Calculated properties

Crystal  Symmetry  Functional  Result
Cu2SrO2  I4_1/amd  SevenNet-l3i5 (machine-learned potential)  unit cell volume (20 atoms) 300.9 Å³
Sr2AgMg  Amm2  r2SCAN+D3(BJ)  unit cell volume 277.3 Å³; number of formula units Z 2
W2Ta5C7  R-3m  r2SCAN+D3(BJ)-ATM  unit cell volume (hexagonal axes) 455.4 Å³; number of formula units Z 3
BaO2  Pnma  SCAN  unit cell volume 198.6 Å³; number of formula units Z 4
PtSrSb  P6_3/mmc  r2SCAN+rVV10  unit cell volume (12 atoms) 319.6 Å³; volume per atom 26.63 Å³
Hg2B  P-3m1  PBEsol  unit cell volume (Z = 2) 105.7 Å³; volume per atom 17.61 Å³
monoclinic MoO2  P2_1/c  r2SCAN  unit cell volume (Z = 4) 131.9 Å³; volume per atom 10.99 Å³
AgRu(SO4)2  C2/m  r2SCAN  unit cell volume 304.6 Å³; number of atoms in the cell 24; volume per atom 12.69 Å³
PbTl4Te3  I4/mcm  PBE  unit cell volume 1090 Å³; number of formula units Z 4
ordered ZnSe0.8S0.2  R3m  r2SCAN+rVV10  unit cell volume (hexagonal axes, 30 atoms) 655.5 Å³
Nb3CrC4  Pm-3m  r2SCAN  unit cell volume 86.91 Å³; number of atoms in the cell 8
Sc4RhPt6Ga6  Im-3m  r2SCAN  unit cell volume (Z = 2) 555.2 Å³
SnLa2PbO6  R3  r2SCAN+rVV10  unit cell volume (hexagonal axes, 30 atoms) 477.2 Å³
α-PbCsI3  -  r2SCAN  unit cell volume 254.5 Å³; number of atoms in the cell 5
PbLiNO  R3m  LDA  unit cell volume (hexagonal axes) 168.1 Å³; number of formula units Z 3
CsLuScF7  Amm2  PBEsol  unit cell volume (20 atoms) 314.2 Å³